Calculated properties

Zr<sub>4</sub>MnBi [Pnma] / r²SCAN / energy above hull 43 meV/atom / cohesive energy 4.95 eV/atom / states at Fermi level 0.57 per eV per atom / unenhanced Sommerfeld coefficient 8.10 mJ/(mol K²) / density 7.89 g/cm³ / formation energy with spin-orbit coupling -0.220 eV/atom
2H-niobium disulfide (NbS2) [P6<sub>3</sub>/mmc], uniaxial strain ε = +2% along [11-20] / PBEsol+DMFT / electronic heat capacity coefficient γ 8.016 mJ/(mol K²); vs expt.: unstrained NbS2 (2H, P63/mmc): Sommerfeld coefficient = 18 mJ/(mol K²) (approximate value)